## Na3Mn4F12 [#204]
r²SCAN+U results
magnetic moment: 1.00 μB per atom